First-principles data

SrScInO₄ (space group Pmc2₁) by r2SCAN => Fröhlich αe 1.66, Fröhlich polaron binding energy for electrons 119.9 meV, electron large-polaron effective mass 0.602 m0, Fröhlich coupling constant for holes 6.33, mean LO-phonon energy ELO 71 meV, high-frequency relative permittivity used in polaron modelling 4.16